DFT results

When rock-salt VC [Fm-3m] is calculated with HSE06, the unit-cell volume is 69.36 Å³ and the number of atoms in the cell is 8.

When tetragonal Bi4P [I4/mmm] is calculated with PBE+D3, the cell volume (10 atoms) is 280.9 Å³ and the volume per atom is 28.09 Å³.

We ran MACE-MPA-0 (machine-learned potential) on rhombohedral Cr3Ti3Si2 [R32] and found that its unit-cell volume (hexagonal axes) is 315.3 Å³ and its number of atoms in the cell is 24.

When orthorhombic GeSb2Se2Te2 [Imm2] is calculated with rev-vdW-DF2, the unit cell volume is 431.5 Å³, the number of atoms in the cell is 14 and the volume per atom is 30.82 Å³.

When BiSbS3 [R3m] is calculated with PBE+D3(BJ), the volume of the unit cell (hexagonal axes) is 367.8 Å³ and the number of formula units Z is 3.

We ran r2SCAN+D3(BJ) on HfZrVS6 [R3] and found that its unit cell volume (hexagonal axes, Z = 3) is 563.4 Å³.

When rhombohedral RuSrBa2S6 [R-3] is calculated with PBEsol (remark: not the ground state), the unit-cell volume (hexagonal axes, Z = 3) is 747.3 Å³.

We ran LDA on orthorhombic ordered Ge0.75Si0.25 [Pmma] and found that its conventional cell volume is 169.5 Å³ and its number of atoms in the cell is 8.

When tetragonal AuCs3Cl2 [I4/mmm] is calculated with revTPSS, the unit cell volume (Z = 2) is 547.9 Å³ and the volume per atom is 45.66 Å³.

When BaMgHg2Al2 [P-3m1] is calculated with AM05, the unit-cell volume is 146.3 Å³, the number of formula units Z is 1 and the volume per atom is 24.39 Å³.

We ran PBEsol on rhombohedral NiCo3Ru [R3m] and found that its volume of the conventional unit cell (hexagonal axes) is 166.9 Å³ and its number of atoms in the cell is 15.

When tetragonal Nb2La4N7 [P4/mmm] is calculated with r2SCAN, the unit cell volume (13 atoms) is 207.3 Å³.

When hexagonal Re3ZrB4 [P6_3/m] is calculated with PBE, the unit cell volume (16 atoms) is 174.9 Å³.

When orthorhombic ZnCdCuO3 [Imm2] is calculated with MACE-MPA-0 (machine-learned potential) (remark: doubtful: it relaxed to a cell whose proportions differ from the given one's by over 8%), the cell volume V (12 atoms) is 160.9 Å³ and the volume per atom is 13.41 Å³.

When orthorhombic VTaK2O6 [Amm2] is calculated with MACE-MPA-0 (machine-learned potential), the cell volume V (Z = 2) is 258.2 Å³.

When rhombohedral GaAl2ScO6 [R3] is calculated with PBE, the cell volume (hexagonal axes) is 296.1 Å³, the number of formula units Z is 3 and the volume per atom is 9.870 Å³.

When quartz (silicon dioxide) [P3_221] is calculated with PBEsol, the unit cell volume is 116.1 Å³ and the number of formula units Z is 3.

When orthorhombic ZrHf2GeO8 [Pmm2] is calculated with PBEsol, the cell volume is 129.5 Å³ and the number of formula units Z is 1.

When TaAl5 [R32] is calculated with HSE06, the unit cell volume (hexagonal axes, Z = 3) is 290.3 Å³ and the volume per atom is 16.13 Å³.

We ran SevenNet-l3i5 (machine-learned potential) on monoclinic Mo8V3 [C2/m] and found that its conventional cell volume is 334.7 Å³ and its number of atoms in the cell is 22.

When rhombohedral InBN2 [R-3m] is calculated with PBE, the cell volume (hexagonal axes, 12 atoms) is 109.5 Å³.

We ran PBEsol on Ca2GeSn3O6 [Cm] and found that its unit cell volume is 416.4 Å³ and its number of atoms in the cell is 24.

We ran r2SCAN on orthorhombic copper cadmium tin selenide (Cu2CdSnSe4) [Fmm2] and found that its volume of the conventional unit cell (Z = 4) is 786.8 Å³.

We ran r2SCAN on cubic Zn2AgLa [Fm-3m] and found that its volume of the conventional unit cell is 330.8 Å³ and its number of atoms in the cell is 16.